DFT results

SnMoCl4 in P2/m / DFT-LDA (remark: another spin order may be lower) / total magnetic moment: 1.50 μB/formula unit
Cd2FeSiO5 in P4/nmm, no. 129 / r²SCAN (remark: another spin order may be lower) / total magnetic moment: 4.09 μB/formula unit